Simulation summary

formula & theory & remark & result \\
\hline
amorphous Zr₂₀.₄Y₇.₃Ti₆.₉O₆₅.₅ & r²SCAN+rVV10 & a learned potential made the glass & constant-volume specific heat (harmonic approximation, 100 K) 0.187 kJ/(kg K); constant-volume specific heat (harmonic approximation, 150 K) 0.296 kJ/(kg K); constant-volume specific heat (harmonic approximation, 200 K) 0.381 kJ/(kg K); constant-volume specific heat (harmonic approximation, 250 K) 0.443 kJ/(kg K); constant-volume specific heat (harmonic approximation, 300 K) 0.488 kJ/(kg K); constant-volume specific heat (harmonic approximation, 400 K) 0.544 kJ/(kg K) \\
amorphous Sb15Ge9S44Te32 & r²SCAN+rVV10 & a learned potential made the glass & constant-volume specific heat (harmonic approximation, 100 K) 0.207 kJ/(kg K); constant-volume specific heat (harmonic approximation, 150 K) 0.248 kJ/(kg K); constant-volume specific heat (harmonic approximation, 200 K) 0.271 kJ/(kg K); constant-volume specific heat (harmonic approximation, 250 K) 0.284 kJ/(kg K); constant-volume specific heat (harmonic approximation, 300 K) 0.292 kJ/(kg K); constant-volume specific heat (harmonic approximation, 400 K) 0.300 kJ/(kg K) \\
amorphous Zn49Si30In21 oxide & r²SCAN+rVV10 & a learned potential made the glass & constant-volume specific heat (harmonic approximation, 500 K) 0.596 kJ/(kg K); constant-volume specific heat (harmonic approximation, 600 K) 0.620 kJ/(kg K) \\
amorphous Ge50Si14Se36 & r²SCAN+rVV10 & a learned potential made the glass & constant-volume specific heat (harmonic approximation, 500 K) 0.352 kJ/(kg K); constant-volume specific heat (harmonic approximation, 600 K) 0.356 kJ/(kg K) \\
WCu glass (atomic ratio W:Cu = 59:41) & r²SCAN & a learned potential made the glass & constant-volume specific heat (harmonic approximation, 100 K) 0.125 kJ/(kg K); constant-volume specific heat (harmonic approximation, 150 K) 0.153 kJ/(kg K); constant-volume specific heat (harmonic approximation, 200 K) 0.166 kJ/(kg K); constant-volume specific heat (harmonic approximation, 250 K) 0.172 kJ/(kg K); constant-volume specific heat (harmonic approximation, 300 K) 0.176 kJ/(kg K); constant-volume specific heat (harmonic approximation, 400 K) 0.180 kJ/(kg K) \\
amorphous GeSbTeSe (atomic ratio Ge:Sb:Te:Se = 22:10:29:39) & r²SCAN+rVV10 & a learned potential made the glass & constant-volume specific heat (harmonic approximation, 100 K) 0.192 kJ/(kg K); constant-volume specific heat (harmonic approximation, 150 K) 0.222 kJ/(kg K); constant-volume specific heat (harmonic approximation, 200 K) 0.237 kJ/(kg K); constant-volume specific heat (harmonic approximation, 250 K) 0.245 kJ/(kg K); constant-volume specific heat (harmonic approximation, 300 K) 0.249 kJ/(kg K); constant-volume specific heat (harmonic approximation, 400 K) 0.254 kJ/(kg K) \\
amorphous GeSbSeS (atomic ratio Ge:Sb:Se:S = 18:45:6:31) & r²SCAN+rVV10 & a learned potential made the glass & constant-volume specific heat (harmonic approximation, 100 K) 0.205 kJ/(kg K); constant-volume specific heat (harmonic approximation, 150 K) 0.245 kJ/(kg K); constant-volume specific heat (harmonic approximation, 200 K) 0.266 kJ/(kg K); constant-volume specific heat (harmonic approximation, 250 K) 0.277 kJ/(kg K); constant-volume specific heat (harmonic approximation, 300 K) 0.284 kJ/(kg K); constant-volume specific heat (harmonic approximation, 400 K) 0.292 kJ/(kg K) \\
amorphous Fe41Co38P21 & r²SCAN & a learned potential made the glass & constant-volume specific heat (harmonic approximation, 100 K) 0.245 kJ/(kg K); constant-volume specific heat (harmonic approximation, 150 K) 0.337 kJ/(kg K); constant-volume specific heat (harmonic approximation, 200 K) 0.388 kJ/(kg K); constant-volume specific heat (harmonic approximation, 250 K) 0.417 kJ/(kg K); constant-volume specific heat (harmonic approximation, 300 K) 0.435 kJ/(kg K); constant-volume specific heat (harmonic approximation, 400 K) 0.455 kJ/(kg K) \\